DFT results

Task: estimate the r2SCAN+rVV10 result for rhombohedral Ti8C5 (0001)/rhombohedral B6P (0001).
Answer: shortest distance across 2.32 Å and interface dipole 0.0981 eV

Q: What does r2SCAN+rVV10 give for Y6Ge2SiTe3 in C2/m, no. 12?
A: The elastic constant (C44) is 65.7 GPa, the elastic constant (C55) is 39.4 GPa, the elastic constant (C66) is 32.8 GPa, the elastic constant (C15) is 14.5 GPa, the elastic constant (C25) is -7.1 GPa and the elastic constant (C35) is -7.1 GPa.

Task: estimate the r2SCAN meta-GGA result for CaIrZn11 in C2/m (remark: metallic, and in good metals electrons carry most of the heat).
Answer: bulk over shear modulus 2.28, longitudinal sound speed 4.36 km/s, transverse sound speed 2.30 km/s, mean sound speed 2.57 km/s, Debye temperature 307 K and minimum lattice thermal conductivity 0.80 W/(m K)

Task: estimate the r2SCAN meta-GGA result for Ti4InN in Cmcm, no. 63.
Answer: density 5.81 g/cm³